Computed values

| Compound | Space group | System | Theory | Result |
|---|---|---|---|---|
| Cs₂Zr₂O₅ | C2/m, monoclinic | - | r2SCAN+rVV10 | calculated density 4.80 g/cc; E_hull (compound itself excluded from the hull) 54 meV atom⁻¹; energy of cohesion 6.12 eV per atom |
| Cs₂Se₅ | P2₁2₁2₁, orthorhombic | treated as non-magnetic | r2SCAN+rVV10 | calculated density 4.38 g/cc; energy of cohesion 2.87 eV per atom |
| CsU2Se6 | Immm | - | r2SCAN+rVV10 | calculated density 6.83 g/cc; E_hull (compound itself excluded from the hull) -21 meV atom⁻¹; energy of cohesion 4.60 eV per atom; density of states at the Fermi energy 0.14 per eV per atom |
| CsReCl₅ | P4/mmm, tetragonal | - | r2SCAN+rVV10 | calculated density 3.56 g/cc; energy of cohesion 3.44 eV per atom |
| Na₂ZnGeO₄ | Pc, monoclinic | - | r2SCAN meta-GGA | calculated density 3.89 g/cc; E_hull (compound itself excluded from the hull) -20 meV atom⁻¹; energy of cohesion 4.25 eV per atom |
| Ag₅AsS₄Cl₂ | Amm2, orthorhombic | - | r2SCAN+rVV10 | calculated density 5.21 g/cc; E_hull (compound itself excluded from the hull) -6 meV atom⁻¹; energy of cohesion 3.15 eV per atom |
| Dy2YO4I | Cmcm | - | DFT (PBE) | calculated density 6.93 g/cc; E_hull (compound itself excluded from the hull) 21 meV atom⁻¹ |
| Mg₂AsI | R3̄m, rhombohedral | - | r2SCAN meta-GGA | calculated density 3.56 g/cc; energy of cohesion 2.74 eV per atom |
| CoThV₂O₈ | I4̄m2, tetragonal | - | r2SCAN+U | calculated density 5.40 g/cc; E_hull (compound itself excluded from the hull) 56 meV atom⁻¹ |
| Si₄C₁₂ClF₁₅ | P3, trigonal | - | r2SCAN+rVV10 | calculated density 2.21 g/cc; E_hull (compound itself excluded from the hull) 14 meV atom⁻¹; energy of cohesion 5.99 eV per atom |
| CdI2-type GeI2 | P-3m1 | - | rev-vdW-DF2 | calculated density 5.06 g/cc; E_hull (compound itself excluded from the hull) -135 meV atom⁻¹ |
| PtI₃Cl | P1̄, triclinic | - | r2SCAN+rVV10 | calculated density 6.36 g/cc; E_hull (compound itself excluded from the hull) 37 meV atom⁻¹; energy of cohesion 2.63 eV per atom |